DFT results

G0W0 from r2SCAN run on LiAlP2S6 (#5) finished: theoretical band gap by G0W0 = 4.30 eV
HSE06 + spin-orbit coupling run on Rb2SiS3 (#12), holes finished: highest power factor over relaxation time (300 K) = 6.7 ×10¹⁰ W/(m K² s), highest power factor over relaxation time (600 K) = 8.2 ×10¹⁰ W/(m K² s), highest power factor over relaxation time (900 K) = 9.1 ×10¹⁰ W/(m K² s)
r2SCAN run on LiYb2Cl5 (#15) finished: highest phonon frequency = 340 cm-1, highest longitudinal phonon frequency at gamma = 340 cm-1, mean phonon frequency = 151 cm-1, Debye temperature of the mean phonon frequency = 290 K, widest phonon gap = 39 cm-1, zero point energy = 28.1 meV/atom
HSE06 + spin-orbit coupling run on ZrNiSi (#62) finished: undoped conductivity over relaxation time (300 K) = 29 ×10¹⁸ per Ω m s, undoped conductivity over relaxation time (600 K) = 32 ×10¹⁸ per Ω m s, undoped conductivity over relaxation time (900 K) = 37 ×10¹⁸ per Ω m s